According to r²SCAN+SOC, hexagonal Zr₅HfN₆ (P-6m2) has a volume of the unit cell of 143.8 Å³, a number of atoms in the cell of 12 and a volume per atom of 11.98 Å³.
According to r²SCAN+U+rVV10, monoclinic C₄H₁₄Br₂N₂NiO₆ (P2₁/c) has a conventional cell volume of 557.4 Å³ and a number of formula units Z of 2.
At the PBE level, WMoSe6 (Pmma) shows a conventional cell volume of 604.6 Å³, a number of atoms in the cell of 16 and a volume per atom of 37.79 Å³.
According to r²SCAN+rVV10, monoclinic V₂PdNa₂O₇ (C2/c) has a unit-cell volume of 608.2 Å³ and a number of atoms in the cell of 48.
According to r²SCAN, monoclinic Np₂FrF₈ (C2/m) has a cell volume (22 atoms) of 372.5 Å³.
According to HSE06+D3, Nb3Ir (Pm-3n) has a unit-cell volume of 129.7 Å³ and a number of atoms in the cell of 8.
According to HSE06, monoclinic Sn₂Cu₂Eu (C2/m) has a conventional cell volume of 222.1 Å³, a number of formula units Z of 2 and a volume per atom of 22.21 Å³.
At the LDA level, cubic CdCuMg₂ (Fm-3m) shows a volume of the conventional unit cell (16 atoms) of 270.7 Å³.
At the r²SCAN level, Hf5Sn4 (P63/mcm) shows a conventional cell volume (Z = 2) of 388.4 Å³.
At the r²SCAN level, orthorhombic OsWSi (Cmcm) shows a conventional cell volume (Z = 8) of 335.0 Å³.
At the vdW-DF2 level, HfTiSe4 (P2/m) shows a volume of the conventional unit cell of 159.3 Å³ and a number of formula units Z of 1.
At the Stillinger-Weber (force field) level, hexagonal CdTe shows a volume of the unit cell of 137.7 Å³ and a number of atoms in the cell of 4.
According to PBE+D3(BJ), hexagonal WVP₂Cl₂ (P-6m2) has a unit cell volume of 96.62 Å³ and a number of formula units Z of 1.
According to GFN1-xTB (tight binding), rhombohedral ordered InP₀.₅As₀.₅ (R3m) has a unit-cell volume (hexagonal axes, 12 atoms) of 326.9 Å³.
According to SCAN+rVV10, tetragonal SnCsCl₃ (I4/mcm) has a cell volume of 664.2 Å³ and a number of formula units Z of 4.
According to rigid-ion Morse (force field), tetragonal Sr₃Ge₂O₇ (I4/mmm) has a cell volume V of 296.6 Å³, a number of atoms in the cell of 24 and a volume per atom of 12.36 Å³.